wurtzite HgSe [P63mc] by DFT (LDA) → cell volume 112.8 Å³, number of atoms in the cell 4
InB₃SbAs₃ [Pm] by DFT-r2SCAN → cell volume 144.2 Å³, number of atoms in the cell 8
Ag₂Pd₅As [I4/mmm] by DFT-r2SCAN → cell volume (16 atoms) 250.4 Å³, volume per atom 15.65 Å³
SiGeS₂Se₂ [P1] by DFT-PBEsol → cell volume 146.9 Å³, number of formula units Z 1
PtCo [P6₃/mmc] by PET-OMat-S (machine-learned potential) → cell volume (Z = 2) 54.34 Å³
In₃Al₃As₂PBi₃ [Cm] by DFT-PBE → cell volume 738.0 Å³, number of formula units Z 2
CdPt₂CaLi [Pmmn] by DFT-r2SCAN → cell volume (10 atoms) 189.6 Å³, volume per atom 18.96 Å³
TaLi₂NaSe₄ [P4̄2m] by r²SCAN+rVV10 → cell volume 270.7 Å³, number of atoms in the cell 8, volume per atom 33.84 Å³
lead scandium tantalate [Amm2] by DFT-PBE → cell volume (20 atoms) 284.8 Å³
nickel [Pm3̄n] by PET-OMat-S (machine-learned potential) → cell volume (8 atoms) 88.00 Å³
InAgPdCo [Pmmm] by CHGNet 0.3.0 (machine-learned potential) (remark: doubtful: it relaxed to a cell whose proportions differ from the given one's by over 8%) → cell volume 64.63 Å³, number of formula units Z 1, volume per atom 16.16 Å³
Al₂ZnBa₃Si₃ [P6̄2m] by DFT-r2SCAN → cell volume 248.1 Å³, number of formula units Z 1
Ti2Mo3WC3 [P3m1] by PET-OMAD-S (machine-learned potential) → cell volume (9 atoms) 110.4 Å³
ordered PbSe₀.₇₅Te₀.₂₅ [Cm] by DFT-PBEsol (remark: doubtful: the cells may differ in a second way, such as a distortion that only some of them made, so their differences needn't come from the stated change) → cell volume (16 atoms) 476.8 Å³
Ti6AuTe2 [P-62m] by AM05 → cell volume (9 atoms) 160.4 Å³
lead metastannate [P4mm] by r²SCAN+rVV10 → cell volume 67.91 Å³, number of formula units Z 1
LaPtSi3 [I4mm] by DFT-r2SCAN → cell volume (Z = 2) 183.8 Å³
ScGaN2 [P3m1] by DFT-PBEsol → cell volume 51.15 Å³, number of formula units Z 1, volume per atom 12.79 Å³
Ba2ZrSnO6 [Fm-3m] by DFT-r2SCAN → cell volume 578.3 Å³, number of atoms in the cell 40, volume per atom 14.46 Å³
Al6MoO12 [R-3] by DFT-PBEsol → cell volume (hexagonal axes, Z = 3) 516.4 Å³
BaGaAlSeS3 [Aem2] by DFT-PBEsol → cell volume (Z = 4) 719.4 Å³
YCsSe₂ [P3̄m1] by vdW-DF2 → cell volume 140.3 Å³, number of atoms in the cell 4, volume per atom 35.07 Å³
FeSi64 [P-43m] by DFT-r2SCAN → cell volume 1292 Å³, number of formula units Z 1
PtV₃Hf₂ [R3̄m] by PET-OMAD-S (machine-learned potential) → cell volume (hexagonal axes) 285.7 Å³, number of atoms in the cell 18, volume per atom 15.87 Å³
GaSrN [P4/nmm] by DFT-HSE06 → cell volume 112.4 Å³, number of formula units Z 2
Ti3GaB [Cmcm] by DFT-HSE06 → cell volume 293.6 Å³, number of formula units Z 4, volume per atom 14.68 Å³
Zn₃CaTe₄ [P4̄m2] by PET-OMAD-S (machine-learned potential) → cell volume (Z = 1) 249.8 Å³
Al₁₈Ni₃TiTa₂ [C2] by SevenNet-l3i5 (machine-learned potential) (remark: doubtful: it relaxed to a cell whose proportions differ from the given one's by over 8%) → cell volume 732.4 Å³, number of atoms in the cell 48, volume per atom 15.26 Å³
SrBa₂Te₃ [P3̄m1] by rev-vdW-DF2 → cell volume 247.0 Å³, number of atoms in the cell 6
CrBiS₂Br₂ [Pmm2] by rev-vdW-DF2 → cell volume 160.3 Å³, number of atoms in the cell 6, volume per atom 26.71 Å³
GaYBa₂Te₅ [Cmc2₁] by SCAN → cell volume 1303 Å³, number of formula units Z 4, volume per atom 36.20 Å³
WZrC₂ [P6̄m2] by DFT-PBEsol → cell volume 44.77 Å³, number of formula units Z 1